Simulation summary

| Compound | Symmetry | Case | Method | Result |
|---|---|---|---|---|
| BaSrLaTaO6 | Cm, no. 8 | - | MACE-MPA-0+D3(BJ) (machine-learned potential) | V/N 15.8 Å^3/atom |
| Se2O | C2, no. 5 | - | PET-MAD-S 1.6+D3(BJ) (machine-learned potential) | bulk modulus B 21 GPa |
| Co2NiGe2 | Pmma | - | r2SCAN meta-GGA | V/N 12.3 Å^3/atom |
| Cs2K2TeO5 | P42/mnm | at 300 K | r2SCAN meta-GGA | lattice thermal conductivity κ_L of an individual 100 nm crystallite along the a axis 0.62 W/m·K; κ_L along b in a single 100 nm grain 0.62 W/m·K; intragrain lattice thermal conductivity along c for a grain size of 100 nm 0.88 W/m·K |